Calculated properties

Fr3HCl2 (P-3m1); r²SCAN+SOC; unit cell volume: 252.6 Å³; number of formula units Z: 1